Simulation summary

- Ga2Co6Mn3Si in I4/mmm, tetragonal: GGA-PBE (remark: another spin order may be lower) total magnetic moment 13.04 μB per formula unit
- Co3TiB in P4/mbm, tetragonal: r²SCAN magnetic moment 3.28 μB per formula unit
- Zn8SeS7 in Pm, monoclinic: r²SCAN+rVV10 magnetic moment 0.00 μB/formula unit
- HgCsBr3 in Pm-3m, cubic: r²SCAN+rVV10 magnetic moment 0.00 μB/formula unit
- ScCu12Bi10GdSr12S36 in Pm, monoclinic: r²SCAN (remark: the magnetic order is undecided) net moment 7.00 μB/formula unit
- wolframite-type VFeO4: r²SCAN (remark: not the ground state) magnetic moment 5.00 μB per formula unit
- Cu2Ti3Li in P4/nmm, tetragonal: r²SCAN+rVV10 magnetic moment 0.00 μB per formula unit
- ThBaTe4 in C2/m, monoclinic: r²SCAN+rVV10 M_tot 0.00 μB per formula unit
- RuZnLaSrO6 in Pc, monoclinic: r²SCAN total spin moment 0.00 μB per formula unit
- CoCu2SiO5 in C2/m, monoclinic: r²SCAN+U net moment per formula unit 0.00 μB
- O'3-NiNaO2 in C2/m, monoclinic: PBE+U (remark: other calculations of this phase find no net moment) magnetic moment 1.0 μB/formula unit
- AsTeSe in C2/m: HSE06+D3 net moment per formula unit 0.00 μB
- GaIr2OsMn4 in I4/mmm, tetragonal: r²SCAN total magnetic moment 0.00 μB/formula unit
- C15 Mo2Hf: SCAN net moment 0.00 μB/formula unit
- GaIn3Pt4 in P2_1/m, monoclinic: r²SCAN net moment per formula unit 0.00 μB
- VMoS3Te in Pm, monoclinic: r²SCAN (remark: another spin order may be lower) total magnetic moment 0.71 μB per formula unit
- Nb2YO5N in P1, triclinic: r²SCAN total spin moment 0.00 μB/formula unit
- Rb2FeP2O6 in C2/m: r²SCAN+U total magnetization per formula unit 0.00 μB
- SnPdU in P6_3/mmc, hexagonal: PBEsol+D3(BJ) (remark: other calculations of this phase find no net moment) net moment per formula unit 2.74 μB
- Nb3Ti2S2 in I4/mmm, tetragonal: r²SCAN net moment per formula unit 0.00 μB
- AlCu5Te4 in P-42m, tetragonal: r²SCAN net moment 0.00 μB/formula unit
- Sc2Rh3Ga9 in C2/c: r²SCAN magnetic moment per formula unit 0.00 μB
- FeB2 in P6/mmm, hexagonal: vdW-DF-cx+SOC M_tot 0.58 μB per formula unit
- Al2CoCe in Cmcm, orthorhombic: r²SCAN total magnetization per formula unit 0.00 μB